compound & symmetry & system & theory & remark & result \\
\hline
Ba$_2$WO$_5$ & Pnma & Ba-site vacancy, Wyckoff 4c, x = 0.02, y = 0.25, z = 0.21, in the chemical potential limit that most favors the defect & r2SCAN with HSE06 band edges & further charges may be stable & defect formation energy at the valence band maximum (q = +2) 1.42 eV; defect formation energy at the valence band maximum (q = 0) 3.26 eV; defect formation energy at the valence band maximum (q = -1) 4.38 eV; defect formation energy at the valence band maximum (q = -2) 5.38 eV \\
VIr$_2$Rh & P4/mmm & - & DFT (r2SCAN) & - & wavenumber of the lowest-lying optical phonon at the Brillouin zone centre (negative if imaginary) 117.4 1/cm \\
Sr$_3$Sc$_4$O$_9$ & R3 & - & SevenNet-0+D3(BJ) (machine-learned potential) & - & bulk modulus B 132 GPa \\
hexagonal YSi$_2$(11-20) on top of TiS$_2$(0001) & - & - & r2SCAN+rVV10 & - & shortest interfacial contact distance 2.78 Å; interface dipole Δ -2.15 eV \\
Mg4Se3S & Pmn21 & F on S's site, in the growth that favours it most & r2SCAN+rVV10 with HSE06 band edges & - & defect formation energy at the valence band maximum (q = +1) -1.09 eV; defect formation energy at the valence band maximum (q = 0) 1.83 eV; defect formation energy at the valence band maximum (q = -1) 5.17 eV \\
LaCoB & P4/nmm & - & r2SCAN+rVV10 & - & perceptual lightness L* 76; redness (a*) -6; b* 8; colour coordinate C* (CIELAB) 10 \\
(101)-oriented W$_4$Rh$_5$Zn surface & P4/mmm & 10.9 Å thick layer & DFT (PBEsol) & - & work function 4.38 eV \\
PdGeS$_3$ & C2/m & N replacing S, 4i site at (0.13, 0, 0.97), under the growth conditions most favorable for the defect & r2SCAN+rVV10 with HSE06 band edges & - & defect formation energy at the valence band maximum (q = 0) 3.22 eV; defect formation energy at the valence band maximum (q = -1) 4.16 eV \\
BiOCl(001) on top of BaTe(100) & - & - & r2SCAN+rVV10 & - & work of separation W$_{sep}$ 0.260 J/m²; shortest interfacial contact distance 3.27 Å; interface dipole Δ 0.0994 eV \\
LaScIn$_6$ & P4/mmm & - & DFT (r2SCAN) & - & bulk modulus B 59 GPa \\
monoclinic NaVO(PO$_4$) & - & - & r2SCAN+U & - & ΔH$_f$ -2.56 eV/atom \\
YAg$_2$ & I4/mmm & - & DFT (PBEsol) & - & wavenumber of the lowest-lying optical phonon at the Brillouin zone centre (negative if imaginary) 108.8 1/cm; phonon resistivity ρ$_{ph}$ perpendicular to c at room temperature 10.24 micro-ohm cm; phonon-limited resistivity along the c axis at room temperature 11.56 micro-ohm cm; λ 0.181; mean free path of electrons at room temperature 16.04 nm \\
Sr$_2$BiSbS$_5$ & Cmc2$_1$ & - & r2SCAN shifted to the HSE06 gap + spin-orbit coupling & - & refractive index at 589 nm for light polarized along a 3.46; index of refraction along b at a wavelength of 589 nm 3.09; refractive index n$_c$ at 589 nm 3.68 \\
BiCuO$_2$ & R-3m & - & r2SCAN+U & - & elastic shear modulus 21 GPa; E-modulus 59 GPa \\
EuZnSbF & P4/nmm & 300 K & DFT (r2SCAN) & - & median mean free path of heat-carrying phonons 13 nm; median group speed of heat-conducting phonon modes 1.6 km s⁻¹; median lifetime of heat-carrying phonons 7.5 ps \\
Sr2NiZn3Ga4 & P-4m2 & - & DFT (r2SCAN) & - & Ni 3d orbital occupancy per atom 8.9; occupied Ni 3d band center relative to the Fermi level -1.54 eV; Zn 3d orbital occupancy per atom 9.9; occupied Zn 3d band center relative to the Fermi level -7.55 eV; Ga 4s orbital occupancy per atom 1.5; occupied Ga 4s band center relative to the Fermi level -6.27 eV \\
LiYTe$_2$ & R3m & - & rVV10 & - & ΔH$_f$ -1.02 eV/atom \\
Rb$_2$CaBe$_2$S$_4$ & C2/m & - & r2SCAN shifted to the HSE06 gap & - & RI (long-wavelength limit) 2.01; high-frequency relative permittivity 4.02; 589 nm refractive index 2.06; zero-frequency electronic birefringence Δn(0) 0.033; birefringence at a wavelength of 589 nm 0.037; Abbe number V$_d$ 25 \\
TaCo$_3$B$_2$ & Imma & - & DFT (r2SCAN) & - & shortest B–B bond length 2.00 Å; minimum cobalt–boron bond distance d$_{min}$ 2.00 Å; minimum tantalum–boron bond distance d$_{min}$ 2.50 Å \\
Sc2PtSn & - & (110) film, about 9 Å thick (on the ordered crystal's own axes), with Hf for the outermost Sc & MS-B86bl & - & calculated band-gap energy 0.00 eV \\
CaAl2As2O7 & R32 & - & hybrid DFT (HSE06) & - & calculated band-gap energy 5.54 eV \\
CsRbNpBr$_6$ & P-31c & - & r2SCAN+U & - & magnetization 0.088 T \\
Li2ZnGa & F-43m & - & DFT (r2SCAN) & - & orbital-resolved DOS at E$_F$ for Zn 3d (eV⁻¹ per Zn atom) 0.011; orbital-resolved DOS at E$_F$ for Ga 4s (eV⁻¹ per Ga atom) 0.030; orbital-resolved DOS at E$_F$ for Ga 4p (eV⁻¹ per Ga atom) 0.63 \\
La$_2$PTe & R3m & - & r2SCAN+rVV10 & - & density of states at the Fermi level 0.69 per eV per atom \\